Computed values

formula  space group  theory  unscreened plasma frequency ωp from the r²SCAN functional [eV]  r2SCAN resistivity of a square wire of width 8 nm at 300 K [micro-ohm cm]  r2SCAN electron-phonon resistivity at 77 K in the Ziman approximation [micro-ohm cm]  phonon-limited TCR at 300 K [% per K]  Drude relaxation time at 300 K (r2SCAN) [fs]  maximum-to-minimum directional resistivity ratio from the r²SCAN functional
NiHoP₂  #119  r2SCAN meta-GGA  4.57  34.5  2.44  0.384  11.3  1.08
MoP  P-6m2  r2SCAN meta-GGA  5.51  17.2  0.96  0.41  14.5  1.38